First-principles data

Ti5Co3 [P4/mmm]
functional: r²SCAN
energy above the convex hull: 10 meV atom⁻¹
crystal binding energy relative to isolated atoms: 5.00 eV atom⁻¹
electronic density of states at the Fermi level N(EF): 0.65 per eV per atom
bare Sommerfeld coefficient: 12.16 mJ/(mol K²)
density ρ: 6.09 g/cm3

Cu3Au-type Ir3Nb, uniaxial strain ∥ [111]: +2%
functional: PBEsol+DMFT
electronic specific-heat coefficient γ: 3.548 mJ/(mol K²)

Ga5Y4Si2 [P2/m]
functional: r²SCAN
energy above the convex hull: 76 meV atom⁻¹
crystal binding energy relative to isolated atoms: 4.35 eV atom⁻¹
electronic density of states at the Fermi level N(EF): 0.47 per eV per atom
bare Sommerfeld coefficient: 12.2 mJ/(mol K²)
density ρ: 5.46 g/cm3

NiRh4 [I4/m]
functional: PBEsol+DMFT
electronic specific-heat coefficient γ: 22.660 mJ/(mol K²)